First-principles data

Formula & Symmetry & Theory & Linear dichroism of the O K edge [Mb] & Depth of the O K edge's first peak under the conduction band by the Bethe-Salpeter equation [eV] \\
\hline
Ba2NdSbO6 & R-3 & BSE on r²SCAN & 0.13 & 1.4 \\